DFT results

When Cl6NaRb2V (Fm-3m, no. 225) is calculated with r2SCAN+U+rVV10 shifted to the HSE06 gap, the refractive index at long wavelengths is 1.71, the electronic permittivity is 2.93, the refractive index at 589 nm is 1.74, the Abbe number is 28, the onset of direct absorption at 1 per μm is 3.12 eV and the theoretical onset above band gap is 0.22 eV.
We ran r2SCAN on ordered TiFeIrIn0.5Ga0.5 (P-4m2, no. 115) and found that its field gradient Vzz (Fe) is -5.16 ×10²¹ V/m², its field gradient's asymmetry (Fe) is 0.13, its field gradient Vzz (In) is 0.94 ×10²¹ V/m², its field gradient's asymmetry (In) is 0.00, its quadrupole coupling size (In) is 17.6 MHz and its highest NQR line (In) is 2.94 MHz.
When AgCoY4 (C2/c, no. 15) is calculated with r2SCAN, the mean Bader basin volume (Y) is 21.7 Å³, the mean Bader basin volume (Co) is 29.1 Å³ and the mean Bader basin volume (Ag) is 40.7 Å³.
We ran r2SCAN on PdAgGa4 (Fddd) and found that its bulk modulus is 70 GPa.
When amorphous Si0.79Ca0.21O1.79 is calculated with r2SCAN+rVV10 (remark: a learned potential made the glass), the density is 2.431 g/cm³, the Young's modulus is 64.863 GPa, the mean coordination of the cations is 4.357, the mean bond length is 1.828 Å and the formation energy is -3.049 eV/atom.
We ran r2SCAN on CuFeGe2Y (I-4m2, no. 119) and found that its states at the Fermi level is 0.45 per eV per atom.
We ran r2SCAN on CN4Si2 (Aea2, no. 41) and found that its static permittivity is 6.3.
When Hf2N3Ti2 (C2/m, no. 12) is calculated with r2SCAN, the mean Bader basin volume (Hf) is 13.3 Å³, the mean Bader basin volume (Ti) is 11.1 Å³ and the mean Bader basin volume (N) is 11.7 Å³.